Simulation summary

## monoclinic AlSbTeZn in Cm, no. 8
PBEsol results
cell volume V (8 atoms): 229.3 Å³
volume per atom: 28.66 Å³

## tetragonal Cd₂Ga₂Y in I4/mmm, no. 139
PBEsol results
cell volume V: 209.9 Å³
number of atoms in the cell: 10

## L12 CrNi₃
PBEsol results
cell volume V (Z = 1): 42.72 Å³

## tetragonal MoO₅V in P4/n, no. 85
r²SCAN results
cell volume V (Z = 2): 188.3 Å³

## zinc blende InN
vdW-DF-C09 results
cell volume V (Z = 4): 127.5 Å³
volume per atom: 15.93 Å³

## 1T-CCl₂Lu₂
rVV10 results
cell volume V (5 atoms): 102.6 Å³

## hexagonal InTe₂ in P6₃/mmc, no. 194
HSE06+D3(BJ) results
cell volume V (6 atoms): 171.2 Å³

## cubic Hf₃N₄Ti in Pm3̄m, no. 221
r²SCAN results
cell volume V: 88.69 Å³
number of atoms in the cell: 8
volume per atom: 11.09 Å³

## NbTi3C2 in Pm
PET-OMat-S (machine-learned potential) results
cell volume V: 81.23 Å³
number of formula units Z: 1

## Cd2SeTe in P4/mmm
MS2 results
cell volume V: 99.10 Å³
number of formula units Z: 1
volume per atom: 24.78 Å³

## bcc Mo
LAK results
cell volume V (2 atoms): 32.64 Å³
volume per atom: 16.32 Å³

## hexagonal CaLuMg₆ in P6̄m2, no. 187
PBEsol results
cell volume V (8 atoms): 198.7 Å³

## GeTi3O8 in Pmmm
SevenNet-0 (machine-learned potential) results
cell volume V (Z = 1): 125.8 Å³

## rhombohedral AlAs₂In₃Sb₂ in R3m, no. 160
MACE-MPA-0 (machine-learned potential) results
cell volume V (hexagonal axes): 745.1 Å³
number of formula units Z: 3
volume per atom: 31.04 Å³

## cubic Fe in Fm3̄m, no. 225
PET-OMat-S (machine-learned potential) results
cell volume V: 41.32 Å³
number of atoms in the cell: 4

## tetragonal Ge₂SiSn in I4̄2d, no. 122
r²SCAN results
cell volume V (16 atoms): 394.4 Å³